Calculated properties

CaLaPd2Cu2 (P-3m1); r²SCAN; mean interband ε2 from 800 to 2500 nm 25
orthorhombic Ge3 Sn1 Sr3 (Cmcm); r²SCAN; mean interband ε2 from 800 to 2500 nm 18
Ta3InC (Cmcm); r²SCAN; mean interband ε2 from 800 to 2500 nm 33
tetragonal Dy1 Mn2 Si2 (I4/mmm); r²SCAN; mean interband ε2 from 800 to 2500 nm 27
tetragonal N1 Sc1 Y2 Zn1 (P4/mmm); r²SCAN; mean interband ε2 from 800 to 2500 nm 16
La3Ni4Sb4 (Immm); r²SCAN; mean interband ε2 from 800 to 2500 nm 27
TiTaInC (P-3m1); r²SCAN; mean interband ε2 from 800 to 2500 nm 34
tetragonal C1 In1 Ru1 Y2 (P4/mmm); r²SCAN; mean interband ε2 from 800 to 2500 nm 21
tetragonal La1 Sn1 Te1 (P4/nmm); r²SCAN+rVV10; mean interband ε2 from 800 to 2500 nm 9.5
hexagonal Mg6 Sn3 Sr2 (P-62m); r²SCAN; mean interband ε2 from 800 to 2500 nm 18
BaMgGaSn2 (I-4m2); r²SCAN; mean interband ε2 from 800 to 2500 nm 23
Zr3TcZn2 (P4/mmm); r²SCAN; mean interband ε2 from 800 to 2500 nm 27
CaRh4Ga2Si (R-3m); r²SCAN; mean interband ε2 from 800 to 2500 nm 29
Sc3Ru2Ir (P-3m1); r²SCAN; mean interband ε2 from 800 to 2500 nm 8.0
orthorhombic As2 Au1 Sm1 (Pnma); r²SCAN; mean interband ε2 from 800 to 2500 nm 18
tetragonal Al1 B2 Ru5 Ti2 (P4/mbm); r²SCAN; mean interband ε2 from 800 to 2500 nm 30
tetragonal In1 Ti2 V1 (P4/mmm); r²SCAN; mean interband ε2 from 800 to 2500 nm 29
monoclinic C3 Nb2 Sc2 (C2/m); r²SCAN; mean interband ε2 from 800 to 2500 nm 23
tetragonal Ir1 Rh4 Ti5 (P4/mmm); r²SCAN; mean interband ε2 from 800 to 2500 nm 32
GdCo2B2 (I4/mmm); r²SCAN; mean interband ε2 from 800 to 2500 nm 22
tetragonal Ba1 N1 Pd1 (P4₂/mmc); r²SCAN; mean interband ε2 from 800 to 2500 nm 7.1
cubic Au1 Ga1 Mg1 (F-43m); r²SCAN; mean interband ε2 from 800 to 2500 nm 26
orthorhombic Bi3 Pt1 Sr1 (Pmn2₁); r²SCAN+rVV10; mean interband ε2 from 800 to 2500 nm 32
SrIrIn2Ga2 (Pmma); r²SCAN; mean interband ε2 from 800 to 2500 nm 18
orthorhombic As2 Si2 Zr5 (Cmce); r²SCAN; mean interband ε2 from 800 to 2500 nm 39
hexagonal niobium (Nb) (P6₃/mmc); r²SCAN; mean interband ε2 from 800 to 2500 nm 56
tetragonal Ag2 Pd5 Zn1 (I4/mmm); r²SCAN; mean interband ε2 from 800 to 2500 nm 41
hexagonal Ca3 Ge2 In3 Ni1 (P-62m); r²SCAN; mean interband ε2 from 800 to 2500 nm 24
tetragonal Cu3 Ge4 La2 Zn1 (P-4m2); r²SCAN; mean interband ε2 from 800 to 2500 nm 30
rhombohedral Bi1 C1 Ti6 (R-3m); r²SCAN; mean interband ε2 from 800 to 2500 nm 29
tetragonal Au4 Ca2 Ge3 Sn1 (P-4m2); r²SCAN; mean interband ε2 from 800 to 2500 nm 30
orthorhombic In5 Te3 (Cmcm); r²SCAN+rVV10; mean interband ε2 from 800 to 2500 nm 27